## ferroelectric lithium metatantalate in #161
r2SCAN results
conventional cell volume (hexagonal axes, 30 atoms): 315.9 Å³

## alpha-cesium monoantimonide in #19
PET-OMat-S (machine-learned potential) results
unit cell volume: 798.0 Å³
number of atoms in the cell: 16

## Ge3Si3N8 in #166
PET-MAD-S 1.6 (machine-learned potential) results
unit-cell volume (hexagonal axes): 379.4 Å³
number of formula units Z: 3
volume per atom: 9.033 Å³

## Na8HfO6 in R-3
PBE results
cell volume V (hexagonal axes): 596.3 Å³
number of atoms in the cell: 45

## ZnNb4C2P in #38
r2SCAN results
volume of the conventional unit cell: 225.7 Å³
number of formula units Z: 2

## Lu2MgC2 in #164
PBE results
unit cell volume: 76.62 Å³
number of atoms in the cell: 5
volume per atom: 15.32 Å³

## Bi2In6Hg in #166
r2SCAN results
volume of the conventional unit cell (hexagonal axes, Z = 3): 761.1 Å³

## CoCrB in #69
PBE results
cell volume (24 atoms): 216.2 Å³

## In2Ru2LaC in #123
PET-OMAD-S (machine-learned potential) results
volume of the conventional unit cell (6 atoms): 107.2 Å³

## PtNiY2C in #123
optB86b-vdW results
unit cell volume: 87.56 Å³
number of formula units Z: 1

## TaZnAl in Imma
r2SCAN results
unit cell volume (12 atoms): 179.2 Å³

## AlCuAu2 in #123
LDA results
cell volume V: 58.80 Å³
number of atoms in the cell: 4

## Hg2ZnSeTe2 in Imm2
PBEsol results
conventional cell volume: 362.6 Å³
number of atoms in the cell: 12

## FePbCs4O6 in #38
r2SCAN+U results
conventional cell volume (24 atoms): 502.6 Å³

## SnTiSSe3 in #6
rev-vdW-DF2 results
unit cell volume (6 atoms): 142.1 Å³

## Ca2LaAg4 in Immm
r2SCAN results
volume of the conventional unit cell: 365.4 Å³
number of atoms in the cell: 14

## Ir5Ru3 in #38
r2SCAN results
conventional cell volume: 224.4 Å³
number of atoms in the cell: 16

## BaAlO2(O2) in P1
r2SCAN results
conventional cell volume: 373.9 Å³
number of atoms in the cell: 24

## Zr4HfS10 in #166
PBE results
conventional cell volume (hexagonal axes): 917.2 Å³
number of formula units Z: 3
volume per atom: 20.38 Å³

## Au5CuMg6 in #65
r2SCAN results
volume of the unit cell: 411.4 Å³
number of atoms in the cell: 24
volume per atom: 17.14 Å³

## AlBS3 in #9
r2SCAN results
unit cell volume (Z = 4): 362.2 Å³

## AlInSe2 in #140
SG4 results
unit cell volume: 391.2 Å³
number of formula units Z: 4

## Bi3Pt2Ca3 in #63
r2SCAN results
volume of the unit cell: 837.8 Å³
number of atoms in the cell: 32

## ε-tantalum(III) nitride in #189
LDA results
cell volume V (6 atoms): 66.07 Å³
volume per atom: 11.01 Å³